First-principles data

At the r²SCAN level, Zn4MoTi5 (space group P4/mmm) shows a net moment per formula unit of 0.00 μB.

According to r²SCAN, AuFe (space group Pm-3m) (remark: not the ground state) has a net moment per formula unit of 3.23 μB.

At the r²SCAN level, Mn2TaN3 (space group Cc) shows a net moment per formula unit of 0.00 μB.

At the r²SCAN level, LaNiGeH (space group Cc) shows a net moment per formula unit of 0.00 μB.